{"compound": "Bi2Se3", "space_group": "R-3c, #167", "method": "DFT-PBEsol", "unit cell volume (hexagonal axes) [Å³]": 922.7, "number of formula units Z": 6, "volume per atom [Å³]": 30.76}
{"compound": "Hf4ZrRh", "space_group": "P4/mmm", "method": "DFT-PBEsol", "unit cell volume [Å³]": 120.4, "number of atoms in the cell": 6, "volume per atom [Å³]": 20.07}
{"compound": "BiAg3O4", "space_group": "P-43n, #218", "method": "DFT-PBEsol", "unit cell volume (16 atoms) [Å³]": 225.0}
{"compound": "SnSSe", "space_group": "R3m, #160", "method": "DFT-r2SCAN", "volume of the conventional unit cell (hexagonal axes, 36 atoms) [Å³]": 915.9, "volume per atom [Å³]": 25.44}
{"compound": "MgIn2SeSTe2", "space_group": "P1", "method": "AM05", "conventional cell volume [Å³]": 220.1, "number of formula units Z": 1}
{"compound": "ordered Cd0.2Hg0.8Se", "space_group": "I-4, #82", "method": "DFT-r2SCAN", "unit cell volume [Å³]": 588.3, "number of atoms in the cell": 20}
{"compound": "beta-quartz GeO2", "space_group": "P6222", "method": "DFT-PBEsol", "volume of the unit cell (Z = 3) [Å³]": 148.1, "volume per atom [Å³]": 16.46}
{"compound": "ZnBe2MgSe2S2", "space_group": "P2, #3", "method": "r2SCAN+D3(BJ)-ATM", "cell volume V [Å³]": 150.7, "number of formula units Z": 1}
{"compound": "Au4CuMg2Y", "space_group": "R-3m, #166", "method": "DFT-r2SCAN", "cell volume V (hexagonal axes) [Å³]": 445.4, "number of atoms in the cell": 24, "volume per atom [Å³]": 18.56}
{"compound": "Rb2PdCr2Te2Se2", "space_group": "Fmm2", "method": "r2SCAN+rVV10", "unit cell volume [Å³]": 1050, "number of formula units Z": 4}
{"compound": "AlInSc2N4", "space_group": "R3m, #160", "method": "r2SCAN+rVV10", "unit cell volume (hexagonal axes) [Å³]": 260.5, "number of formula units Z": 3}
{"compound": "WSi3O8", "space_group": "Immm, #71", "method": "SOGGA", "unit cell volume (Z = 2) [Å³]": 209.5}
{"compound": "Be6As3P", "space_group": "Ia-3", "method": "DFT-r2SCAN", "conventional cell volume [Å³]": 1156, "number of formula units Z": 8}
{"compound": "Co2YBC", "space_group": "Cmcm, #63", "method": "DFT-r2SCAN", "volume of the conventional unit cell [Å³]": 227.2, "number of atoms in the cell": 20}
{"compound": "FeB", "space_group": "Cmcm, #63", "method": "DFT-r2SCAN", "volume of the conventional unit cell [Å³]": 64.48, "number of atoms in the cell": 8}
{"compound": "CuTlTe", "space_group": "P4/nmm, #129", "method": "rVV10", "volume of the conventional unit cell [Å³]": 162.5, "number of formula units Z": 2}